DFT results

La3Ni8Cu (R3m) by r²SCAN -> color coordinate L* 79, redness (a*) 0.00, yellowness (b*) 2, C*$_{ab}$ 2
intermetallic Y$_3$Ag$_4$Ga$_2$ (C2/m) by r²SCAN -> color coordinate L* 80, redness (a*) -2, yellowness (b*) 20, C*$_{ab}$ 21
intermetallic Sc$_2$Pt$_4$GaSn (Amm2) by r²SCAN -> color coordinate L* 75, redness (a*) 3, yellowness (b*) 4, C*$_{ab}$ 5
intermetallic Lu$_5$In$_3$ (P6$_3$/mcm) by r²SCAN -> color coordinate L* 81, redness (a*) -6, yellowness (b*) 13, C*$_{ab}$ 14
YAg3In2 (C2/m) by r²SCAN -> color coordinate L* 83, redness (a*) 1, yellowness (b*) 3, C*$_{ab}$ 3
intermetallic PaPu$_2$Zn$_6$ (R$\bar{3}$m) by r²SCAN -> color coordinate L* 83, redness (a*) -1, yellowness (b*) 1, C*$_{ab}$ 1
Ti$_3$AlN (titanium aluminum nitride) (C2/m) by r²SCAN -> color coordinate L* 77, redness (a*) 0.00, yellowness (b*) 2, C*$_{ab}$ 2
intermetallic Na$_2$CaZnBi$_2$ (Pmc2$_1$) by r²SCAN+rVV10 -> color coordinate L* 73, redness (a*) 0.00, yellowness (b*) -2, C*$_{ab}$ 3